DFT results

PBEsol run on Ni3SbI3 (space group Pm) finished: cell volume V = 167.0 Å³, number of formula units Z = 1
PBEsol run on Be2Br3F (space group P-31m) finished: volume of the conventional unit cell (12 atoms) = 289.0 Å³, volume per atom = 24.08 Å³
EAM (force field) run on CuNi (space group C2) finished: volume of the conventional unit cell (16 atoms) = 181.4 Å³
PBEsol run on As2BaNi2 (space group C2/m) finished: volume of the conventional unit cell (Z = 2) = 194.2 Å³, volume per atom = 19.42 Å³
MACE-MPA-0 (machine-learned potential) run on rock-salt hafnium nitride finished: unit cell volume = 93.18 Å³, number of formula units Z = 4
PBE run on C7Si (space group P-43m) finished: volume of the conventional unit cell = 55.37 Å³, number of atoms in the cell = 8
LDA run on AlAs2Ga3N2 (space group P3m1) finished: unit cell volume = 128.0 Å³, number of formula units Z = 1, volume per atom = 16.00 Å³
MACE-MPA-0 (machine-learned potential) run on Sc3PtZn3Si2 (space group P-62m) finished: cell volume = 153.2 Å³, number of formula units Z = 1
LDA run on Hf6N7Sc2 (space group Fm-3m) finished: unit-cell volume = 705.6 Å³, number of atoms in the cell = 60
r²SCAN run on CSiW2 (space group Imm2) finished: unit cell volume = 102.2 Å³, number of formula units Z = 2, volume per atom = 12.78 Å³
PET-MAD-S 1.6 (machine-learned potential) run on MoSiTa2 (space group Ama2) finished: unit cell volume (16 atoms) = 253.1 Å³
r²SCAN run on AuCoSe3Sn (space group Cmcm) finished: unit cell volume = 521.8 Å³, number of formula units Z = 4, volume per atom = 21.74 Å³
r²SCAN run on BeO12W6 (space group R3) finished: unit-cell volume (hexagonal axes) = 694.8 Å³, number of formula units Z = 3
r²SCAN+D4 run on Cd3Cl6S8Ti4 (space group P-3) finished: volume of the conventional unit cell (42 atoms) = 951.3 Å³, volume per atom = 22.65 Å³
r²SCAN+U run on MnO10Si4Sr (space group P4/ncc) finished: volume of the conventional unit cell = 885.8 Å³, number of formula units Z = 4, volume per atom = 13.84 Å³
r²SCAN run on CdIr2O6 (space group P-31m) finished: conventional cell volume (9 atoms) = 110.6 Å³, volume per atom = 12.29 Å³